Computed values

When BiMoO4F (#14) is calculated with r2SCAN, the Mo–O nearest-neighbor distance is 1.74 Å and the Bi–F nearest-neighbor distance is 2.21 Å. When CsHg4Bi3 (#123) is calculated with r2SCAN (remark: doubtful), the density of states N(E) averaged over approximately EF ± 0.2 eV is 0.423 states/eV per atom. When negative charge carriers (e⁻) in Ca4AsNSe (#107) is calculated with HSE06 + spin-orbit coupling, the thermopower S with 1e+18 carriers/cm³ at 900 K is -539 μV/K, the thermopower S with 1e+19 carriers/cm³ at 900 K is -343 μV/K and the thermopower S with 1e+20 carriers/cm³ at 900 K is -165 μV/K. We ran r2SCAN on Ge–As–S glass (34 at.% Ge, 35 at.% As and 31 at.% S) (remark: a learned potential made the glass) and found that its static dielectric constant is 14.811.